First-principles data

## orthorhombic Sr2RuRhFe2Si4 in C222, orthorhombic
PBEsol+DMFT results
electronic heat capacity coefficient γ: 24.95 mJ/(mol K²)

## SrCo2GeP in I4mm
PBEsol+DMFT results
electronic heat capacity coefficient γ: 8.025 mJ/(mol K²)

## tetragonal HfZrMo2Si2 in I4mm, tetragonal
PBEsol+DMFT results
electronic heat capacity coefficient γ: 7.704 mJ/(mol K²)

## hexagonal Hf6CrSn2 in P-62m, hexagonal
PBEsol+DMFT results
electronic heat capacity coefficient γ: 21.951 mJ/(mol K²)

## hexagonal FeIrAs in P-62m, hexagonal, on the lattice of FeCoAs
PBEsol+DMFT results
electronic heat capacity coefficient γ: 31.68 mJ/(mol K²)

## tetragonal CrCo3 in I4/mmm, tetragonal, +0.5% biaxial strain in the (001) plane
PBEsol+DMFT results
electronic heat capacity coefficient γ: 28.200 mJ/(mol K²)

## rhombohedral VS2 (vanadium disulfide) in R3m, rhombohedral, on the lattice of TaS2
PBEsol+DMFT results
electronic heat capacity coefficient γ: 14.118 mJ/(mol K²)

## Nb2IrGa3 in R-3m
PBEsol+DMFT results
electronic heat capacity coefficient γ: 7.728 mJ/(mol K²)